Calculated properties

Task: estimate the MS1 result for HfZr₃Ti₂Ni₂ (I4mm).
Answer: N(E) within ~0.4 eV of EF 1.059 states/eV per atom

Q: What does rSCAN give for HgSnBi2 (I-42d)?
A: The N(E) within ~0.4 eV of EF is 0.192 states/eV per atom.